{"formula": "CrB4O6N", "sg": "No. 216", "xc": "r2SCAN+U", "unit cell volume (Z = 4) [Å³]": 377.8, "volume per atom [Å³]": 7.870}
{"formula": "InGa2P2As", "sg": "No. 119", "xc": "vdW-DF3-opt2", "unit cell volume (Z = 2) [Å³]": 277.5}